Computed values

stillwellite-type BaBAsO5
functional: AMSET without the carriers' screening of phonons (r²SCAN's bands fitted to HSE06's, with spin-orbit coupling)
polar optical phonon (POP) fraction of intrinsic electron scattering at 900 K: 99 %
best-to-worst-axis S²σ ratio at 900 K from AMSET, at the electron concentration that maximizes the best-axis S²σ: 1.3
peak n-type thermoelectric power factor S²σ at 900 K along the most favorable axis, from AMSET: 2.0 μW/(cm K²)
electrical conductivity σ calculated with AMSET for 10¹⁹ cm⁻³ electron doping at 900 K: 6 S/cm
μe (n = 10¹⁹ cm⁻³, 900 K, AMSET): 4 cm²/(V s)